* monoclinic PdGeS₄ [P2/m, #10]: optPBE-vdW (remark: without LO-TO splitting) top zone-centre optical mode 341 cm⁻¹
* monoclinic K₃CrBr₆ [P2₁/c, #14]: r²SCAN+U+rVV10 principal EFG component Vzz at the Cr site 0.58 ×10²¹ V/m², EFG asymmetry (Cr) 0.28, Cr quadrupolar coupling constant CQ (absolute value) 2.11 MHz, maximum chromium nuclear quadrupole resonance (NQR) frequency 1.07 MHz
* rhombohedral Na₃PdIn₃O₈ [R3̄m, #166]: HSE06 calculated VBM–CBM gap 3.30 eV
* monoclinic CsBaCuBr₄ [P2₁/m, #11]: r²SCAN+rVV10 shifted to the HSE06 gap refractive index along the b axis at 589 nm 1.85, index of refraction at 38° to the a-axis for a wavelength of 589 nm 1.86, refractive index at 589 nm at 14° to the c axis 1.89
* P2TeO6F2 [P-3]: r²SCAN+rVV10 calculated VBM–CBM gap 4.24 eV
* monoclinic K₂TbYTe₄ [P2/m, #10]: r²SCAN+rVV10 (remark: 4f levels left out) energy above the convex hull 0.0 meV atom⁻¹, mass per unit volume 4.96 g/cc, formation energy E_f calculated with spin–orbit coupling (SOC) -1.651 eV per atom
* hexagonal Rb₂ThF₆ [P6̄2m, #189], Pr_Th: r²SCAN with HSE06 band edges (remark: further charges may be stable) emission FWHM at 300 K for electron capture in charge state 0 0.99 eV
* a-Ga₉Se₈₂S₉: r²SCAN+rVV10 (remark: a learned potential made the glass; this method failed its lab check; its conductivities tend to be low) kAF (T = 300 K) 0.135 W/m-K, thermal diffusivity coefficient at 300 K 0.102 mm²/s